{"compound": "TiNb₂Mo₃", "space_group": "Cmmm, orthorhombic", "system": "+1.5% biaxial strain in the (010) plane", "method": "PBEsol+DMFT", "Sommerfeld coefficient γ [mJ/(mol K²)]": 16.200}
{"compound": "VS", "space_group": "Pnma", "system": "-0.5% biaxial strain in the (001) plane", "method": "PBEsol+DMFT", "Sommerfeld coefficient γ [mJ/(mol K²)]": 6.956}
{"compound": "ordered Mg₀.₂Cd₀.₈O", "space_group": "I4/m, tetragonal", "method": "r2SCAN meta-GGA", "C_V at 50 K [J/(mol K)]": 9.4, "C_V at 100 K [J/(mol K)]": 22.4, "C_V at 200 K [J/(mol K)]": 37.4, "C_V at 298 K [J/(mol K)]": 43.2, "C_V at 600 K [J/(mol K)]": 48.0, "C_V at 1000 K [J/(mol K)]": 49.2}
{"compound": "IrPdAs", "space_group": "P4/nmm", "method": "r2SCAN meta-GGA", "hull distance [meV atom⁻¹]": 74, "cohesive energy E_c [eV/atom]": 4.97, "DOS at the Fermi level [per eV per atom]": 0.13, "unrenormalized Sommerfeld coefficient γ_0 [mJ/(mol K²)]": 0.90, "density ρ [g/cm3]": 12.96, "energy of formation including the spin-orbit interaction [eV/atom]": -0.248}
{"compound": "RbLaSi(CN₂)₄", "space_group": "I4̄, tetragonal", "method": "r2SCAN meta-GGA", "S_vib at 50 K [J/(mol K)]": 52, "S_vib at 100 K [J/(mol K)]": 125, "S_vib at 200 K [J/(mol K)]": 238, "S_vib at 298 K [J/(mol K)]": 326, "S_vib at 600 K [J/(mol K)]": 518, "S_vib at 1000 K [J/(mol K)]": 682}
{"compound": "ZnSi₂P₃", "space_group": "Imm2, orthorhombic", "method": "r2SCAN meta-GGA", "hull distance [meV atom⁻¹]": 106, "cohesive energy E_c [eV/atom]": 3.72, "DOS at the Fermi level [per eV per atom]": 0.17, "unrenormalized Sommerfeld coefficient γ_0 [mJ/(mol K²)]": 2.46, "density ρ [g/cm3]": 3.17}
{"compound": "Y₂VIr₄Ge₃", "space_group": "P4̄m2, tetragonal", "method": "r2SCAN meta-GGA", "hull distance [meV atom⁻¹]": 56, "cohesive energy E_c [eV/atom]": 6.14, "DOS at the Fermi level [per eV per atom]": 0.54, "unrenormalized Sommerfeld coefficient γ_0 [mJ/(mol K²)]": 12.7, "density ρ [g/cm3]": 11.45, "energy of formation including the spin-orbit interaction [eV/atom]": -0.821}
{"compound": "orthorhombic tungsten monoboride (WB)", "experiment": "WB (I41/amd): linear thermal expansion coefficient = 6.9 10⁻⁶/K (293 to 2478 K, approximate), heat capacity = 33.52 J/(mol K) (298.16 K); WB (tetragonal, I41/amd): standard entropy = 33.1 J/(mol K) (298 K)", "method": "r2SCAN meta-GGA", "lowest Γ-point phonon frequency excluding acoustic modes (imaginary reported as negative) [cm⁻¹]": 158.6, "directionally averaged linear coefficient of thermal expansion (CTE) at 300 K [10⁻⁶/K]": 5.534, "mean Gruneisen parameter ⟨γ⟩ (300 K)": 1.961, "Cp (300 K) [J/(mol K)]": 38.42, "S_298.15 [J/(mol K)]": 41.40}